Calculated properties

With r²SCAN+rVV10, we obtain for tetragonal AgInS2(110)/cubic InSb(110) a work of separation (WoS) of 0.57 J m-2, a minimum distance across the interface d_min of 2.54 Å and an interfacial dipole of 0.54 eV. With r²SCAN+rVV10, we obtain for A15 Nb3Te(100)/tetragonal Ca4Sb2O(001) (remark: this method failed a lab check: work of separation) a work of separation (WoS) of 1.37 J m-2. Calculations on B2 PrMg(111)/fcc Cu(111), coincidence cell 3 with r²SCAN+rVV10 yield a work of separation (WoS) of 2.29 J m-2, a minimum distance across the interface d_min of 2.35 Å and a Φ(PrMg) − Φ(Cu) of -1.41 eV. With r²SCAN+rVV10, we obtain for fcc Al(111)/cubic Fe(110) a work of separation (WoS) of 3.71 J m-2, a minimum distance across the interface d_min of 2.39 Å and a Φ(Al) − Φ(Fe) of -0.870 eV. With r²SCAN+rVV10, we obtain for cubic ZnS(110)/monoclinic ZrSe3(001), coincidence cell 2 a work of separation (WoS) of 0.226 J m-2, a minimum distance across the interface d_min of 3.38 Å and an interfacial dipole of 0.118 eV. With r²SCAN+rVV10, we obtain for chalcopyrite CaGeN2(110)/cubic PbTe(111) a work of separation (WoS) of 0.69 J m-2, a minimum distance across the interface d_min of 2.25 Å and an interfacial dipole of -0.42 eV. With r²SCAN+rVV10, we obtain for tetragonal BaTiO3(100)/hexagonal WSe2(0001) a work of separation (WoS) of 0.519 J m-2 and a minimum distance across the interface d_min of 2.96 Å. With r²SCAN+rVV10, we obtain for a Sn(100) coating on MgWO4(−111) (wolframite structure) (remark: this method failed a lab check: a work of adhesion's change between two substrates) an interfacial cleavage energy of 0.37 J m-2, a W_adh (upper limit 2 × metal surface energy) of 0.37 J m-2 and a contact angle θ of 112 deg. With r²SCAN+rVV10, we obtain for Bi(0001) on Mo2N(101) (anti-anatase structure) an interfacial cleavage energy of 1.37 J m-2, a contact angle θ of 0 deg and a metal–substrate distance of 1.75 Å. Calculations on tetragonal MnIr(112)/cubic LiBr(110) with r²SCAN+rVV10 (remark: this method failed a lab check: work of separation) yield a work of separation (WoS) of 0.962 J m-2. With r²SCAN+rVV10, we obtain for Pm-3m LuMg(100) on P4mm BaTiO3(100) (remark: this method failed a lab check: work of separation) a work of separation (WoS) of 3.03 J m-2. Calculations on rhombohedral CaCN2(11-20)/hexagonal WS2(0001) with r²SCAN+rVV10 yield a work of separation (WoS) of 0.36 J m-2, a minimum distance across the interface d_min of 2.95 Å and an interfacial dipole of -0.09 eV. Calculations on orthorhombic AlTaO4(010)/cubic GaSb(110) with r²SCAN+rVV10 yield a work of separation (WoS) of 0.280 J m-2, a minimum distance across the interface d_min of 2.11 Å and an interfacial dipole of 0.107 eV. Calculations on cubic Ba2MgWO6(100)/rock-salt NiO(100) with r²SCAN+rVV10 yield a work of separation (WoS) of 2.34 J m-2, a minimum distance across the interface d_min of 2.04 Å and an interfacial dipole of -0.208 eV. Calculations on rhombohedral NaRhO2(0001)/rhombohedral IrF3(01-12) with r²SCAN+rVV10 yield a work of separation (WoS) of 1.45 J m-2, a minimum distance across the interface d_min of 2.14 Å and an interfacial dipole of -5.58 eV. Calculations on hexagonal MoC(11-20)/rhombohedral AlF3(10-11) with r²SCAN+rVV10 (remark: this method failed a lab check: work of separation) yield a work of separation (WoS) of 0.94 J m-2.